Compound	Symmetry	Functional	Result
BaSc2F8	C2/m	r2SCAN	unit cell volume (22 atoms) 270.4 Å³; volume per atom 12.29 Å³
Y3Sc2AlN6	Cmmm	SG4	unit cell volume (24 atoms) 301.1 Å³
HfZrSn2S8	C222	PBE	unit cell volume 630.2 Å³; number of formula units Z 2
ZnSnSb2	P2/m	r²SCAN+rVV10	unit cell volume (8 atoms) 255.8 Å³; volume per atom 31.97 Å³
URu2Si2	I4/mmm	LAK	unit cell volume 170.2 Å³; number of atoms in the cell 10
LaRhGa3	I4mm	r2SCAN	unit cell volume (10 atoms) 197.9 Å³
Ba4ZrTa3O12	R-3m	PBEsol	unit cell volume (hexagonal axes) 872.3 Å³; number of atoms in the cell 60
La2Fe3RhGe4	P-4m2	r2SCAN	unit cell volume 184.9 Å³; number of atoms in the cell 10
TaNbCN	R3m	r²SCAN+SOC	unit cell volume (hexagonal axes) 132.4 Å³; number of formula units Z 3; volume per atom 11.03 Å³
TaNbCo4B4	Cmmm	r2SCAN	unit cell volume (20 atoms) 190.2 Å³
Nb4C3	R3m	MEAM (force field)	unit cell volume (hexagonal axes) 271.7 Å³; number of atoms in the cell 21
Zr5AlSn3	P6_3/mcm	r2SCAN	unit cell volume 387.5 Å³; number of atoms in the cell 18
As2TeS2	R-3m	r²SCAN+rVV10	unit cell volume (hexagonal axes, 15 atoms) 343.1 Å³
BaSrTe2O8	R-3	MACE-MPA-0+D3(BJ) (machine-learned potential)	unit cell volume (hexagonal axes) 617.6 Å³; number of atoms in the cell 36; volume per atom 17.16 Å³
hcp Pb	P6_3/mmc	PBEsol	unit cell volume (2 atoms) 59.89 Å³
Mn2FePtNi4	Cmmm	r²SCAN+rVV10	unit cell volume (16 atoms) 193.4 Å³